Formula & Space group & System & Method & Result \\
\hline
CsMn(CN)3 & Fm-3m & at 600 K & r2SCAN meta-GGA & volumetric heat capacity at constant volume 2.20 MJ/(m³ K) \\
Sr2GaNbO6 & No. 12 & T/K = 600 & r2SCAN meta-GGA & volumetric heat capacity at constant volume 3.17 MJ/(m³ K) \\
CaMoN3 & C2/m & at 600 K & r2SCAN meta-GGA & volumetric heat capacity at constant volume 2.70 MJ/(m³ K) \\
SmTiO3Cl & No. 12 & T/K = 300 & r2SCAN meta-GGA & volumetric heat capacity at constant volume 2.14 MJ/(m³ K); size of cubic forces relative to harmonic forces in per cent for classical thermal motion 15 \\
InAsO4·H2O & P-1 & at 300 K & r2SCAN meta-GGA & volumetric heat capacity at constant volume 2.40 MJ/(m³ K) \\
CaMg2(PO4)2 & No. 147 & T/K = 300 & r2SCAN meta-GGA & volumetric heat capacity at constant volume 2.04 MJ/(m³ K) \\
Li2C2N8·2H2O & No. 2 & T/K = 300 & r2SCAN+rVV10 & volumetric heat capacity at constant volume 1.96 MJ/(m³ K) \\
ThB2O5 & C2/c & at 300 K & r2SCAN meta-GGA & volumetric heat capacity at constant volume 2.05 MJ/(m³ K) \\
Y2Mo4O15 & No. 14 & T/K = 300 & r2SCAN meta-GGA & volumetric heat capacity at constant volume 1.94 MJ/(m³ K) \\
LiLa(CN2)2 & No. 11 & T/K = 300 & r2SCAN meta-GGA & volumetric heat capacity at constant volume 2.16 MJ/(m³ K) \\